Simulation summary

Q: What does HSE06 give for Hᵢ in MgHg₂S₃ (No. 36)?
A: The transition level ε(+/0) measured from the VBM is 1.74 eV and the transition level ε(+/0) measured down from the CBM is 0.01 eV.

Task: estimate the r2SCAN result for Ti₈C₂N₃ (No. 12).
Answer: elongation of the equilibrium morphology 1.03, flatness of the Wulff polyhedron 1.05, Wulff area fraction of the main facet family 59 %, Wulff-averaged surface energy 1.99 J m-2, ΔEf (5 nm particle) -1.112 eV atom⁻¹ and ECS sphericity 0.83

Q: What does r2SCAN give for Se_Cl (3-fold site) in Na₂Mn₃Cl₈ (No. 166) (site fraction 1/16)?
A: The net μ_spin per cell is 29 μB and the maximum local spin moment is 4.535 μB.

Q: What does WC+SOC give for Al₂ScSn (No. 123) (remark: doubtful)?
A: The mean magnitude of the group velocity on the Fermi surface is 5.684 10⁵ m/s.

Q: What does PBEsol give for NbTiSi (No. 69)?
A: The longitudinal wave velocity of the polycrystalline aggregate is 7.419 km/s, the isotropic aggregate VS is 4.401 km/s and the θD from the mean sound velocity is 581.0 K.

Task: estimate the HSE06 result for ErAgP₂Se₆ (No. 163).
Answer: optical dielectric constant 6.42, refractive index n 2.53, Δn 0.406, optical reflectivity at photon energies below Eg 0.188 and optical polarizability 38.7 Å³ per formula unit

Task: estimate the Hartree-Fock result for MgVO₂ (No. 12).
Answer: net spin moment 0.00 Bohr magnetons per atom

Q: What does r²SCAN+rVV10 give for CsLiReCl₆ (No. 149)?
A: The n-type DOS effective mass is 12 m_e, the conduction-band effective DOS at 300 K is 9.9e+20 cm⁻³, the separation between the lowest conduction band and the next one of the same spin is 0.00 eV, the mh* is 8.5 m_e, the density-of-states mass md* for holes is 9.9 m_e and the 300 K effective density of valence-band states NV is 7.8e+20 cm⁻³.

Task: estimate the r2SCAN result for ZnGePAs (No. 160) (under 4 GPa pressure).
Answer: volume per atom 20.3 Å³ per atom

Task: estimate the HSE06 result for C₁₁H₁₂ClO₄P (No. 2).
Answer: computed bandgap energy 3.53 eV

Q: What does HSE06 give for SrRhO₆Br (No. 149)?
A: The volume per atom is 13.2 Å³ per atom.

Task: estimate the HSE06 result for Zn3STe2 (Imm2).
Answer: volume per atom 25.7 Å³ per atom

Task: estimate the r2SCAN result for Ta₂CoB₂ (No. 127).
Answer: shortest B–B distance 1.80 Å, nearest-neighbour Co–B distance 2.36 Å and nearest-neighbour Ta–B distance 2.39 Å

Task: estimate the r2SCAN result for the Cu₂HgSiSe₄ (101) surface (No. 121) (half a plane of Hg termination above Se, from the bulk band edges).
Answer: valence band maximum below the vacuum level 4.85 eV

Q: What does r2SCAN give for RuPd₃In₄ (No. 123)?
A: The σ_abs/V for a small spherical nanoparticle in water at λ = 400–700 nm is 25 μm²/μm³ and the σ_abs/V for a small spherical nanoparticle in water at λ = 700–1350 nm is 6.0 μm²/μm³.

Task: estimate the rev-vdW-DF2 result for Mn₂PtPdNi₂ (No. 123).
Answer: volume per atom 13.2 Å³ per atom

Task: estimate the r²SCAN with HSE06 band edges result for a crystalline Cr electrode on Al₂O₃ (remark: a learned potential made the glass; doubtful).
Answer: Schottky barrier to the valence band 4.198 eV

Q: What does r2SCAN give for Sr₂RhPtZn₆ (No. 225)?
A: The real dielectric function ε1(633 nm) is 5.6 and the ε2 at 633 nm is 9.1.

Task: estimate the PET-OMAD-S (machine-learned potential) result for Al₃AsSb₂ (No. 156) (under 0.5 GPa pressure).
Answer: average κL at 300 K 27.30 W/(m K), κ_lat ⊥ c at 300 K 28.94 W/(m K), phonon thermal conductivity along the c-axis at 300 K 24.02 W/(m K) and κl,avg (300 K, no isotope scattering) 27.70 W/(m K)

Task: estimate the r2SCAN result for La₃S₅ (No. 193).
Answer: absorptive part of the interband relative permittivity at 0.5 eV 0.00, absorptive part of the interband relative permittivity at 0.75 eV 0.00, absorptive part of the interband relative permittivity at 1 eV 0.01, absorptive part of the interband relative permittivity at 1.25 eV 0.10, absorptive part of the interband relative permittivity at 1.5 eV 0.15 and absorptive part of the interband relative permittivity at 2 eV 0.27

Q: What does r²SCAN with independent particles and HSE06's gap give for Na₃LiGa₄Si₈O₂₄ (No. 3)?
A: The Abbe number is 74.9, the polarization anisotropy of the absorption onset is 0.53 eV, the electronic contribution to the relative permittivity at the independent-particle level is 2.75, the maximum theoretical power conversion efficiency (PCE) of a solar absorber layer 500 nm thick is 0.0 % and the linear absorption coefficient at a wavelength of 589 nm is 0.00 per μm.

Task: estimate the r2SCAN result for La2Ni4IrGe3 (P-4m2).
Answer: iridium site moment 0.29 μB

Task: estimate the r²SCAN+rVV10 shifted to the HSE06 gap result for Mg₂CdZn₂Te₅ (No. 119).
Answer: refractive index for 589 nm light polarised normal to the c axis 2.77 and nc(589 nm) 2.75

Q: What does r2SCAN give for a chemically disordered alloy of MoIr₀.₅Rh₀.₅ (No. 51)?
A: The volume per atom is 14.6 Å³ per atom.